Computed values

r2SCAN+U predicts that LiMnFeF6 (P321, no. 150) has an average self-force constant of Li of 42 N/m, an average self-force constant of Mn of 162 N/m, an average self-force constant of Fe of 345 N/m and an average self-force constant of F of 112 N/m. r2SCAN gives Au2Al (Pnma, no. 62) an average self-force constant of Au of 97 N/m and an average self-force constant of Al of 80 N/m. r2SCAN gives CsCl-type iron monosilicide an average self-force constant of Fe of 273 N/m and an average self-force constant of Si of 209 N/m. r2SCAN predicts that Cs2KMn(CN)6 (P21/c, no. 14) has an average self-force constant of Cs of 21 N/m, an average self-force constant of K of 41 N/m, an average self-force constant of Mn of 434 N/m, an average self-force constant of C of 683 N/m and an average self-force constant of N of 607 N/m. r2SCAN+rVV10 predicts that thallium(I) trithiocarbonate (Tl2CS3) (C2/c, no. 15) has an average self-force constant of Tl of 28 N/m, an average self-force constant of C of 376 N/m and an average self-force constant of S of 171 N/m. r2SCAN predicts that EuTiO3Cl (C2/m, no. 12) has an average self-force constant of Eu of 198 N/m, an average self-force constant of Ti of 322 N/m, an average self-force constant of O of 197 N/m and an average self-force constant of Cl of 60 N/m. r2SCAN predicts that Ta4Ni2N (Fd-3m) has an average self-force constant of Ta of 253 N/m, an average self-force constant of Ni of 149 N/m and an average self-force constant of N of 277 N/m. r2SCAN predicts that zinc diselenite (ZnSe2O5) (Pbcn, no. 60) has an average self-force constant of Zn of 120 N/m, an average self-force constant of Se of 502 N/m and an average self-force constant of O of 220 N/m. r2SCAN gives FeAl6 (Cmcm, no. 63) an average self-force constant of Fe of 192 N/m and an average self-force constant of Al of 123 N/m. r2SCAN gives BaPdV2O8 (P-3, no. 147) an average self-force constant of Ba of 64 N/m, an average self-force constant of Pd of 608 N/m, an average self-force constant of V of 751 N/m and an average self-force constant of O of 251 N/m. r2SCAN+U gives potassium manganate (K2MnO4) (Pnma, no. 62) an average self-force constant of K of 37 N/m, an average self-force constant of Mn of 886 N/m and an average self-force constant of O of 236 N/m. r2SCAN gives BaLa2O4 (Fd-3m) an average self-force constant of Ba of 98 N/m, an average self-force constant of La of 194 N/m and an average self-force constant of O of 99 N/m.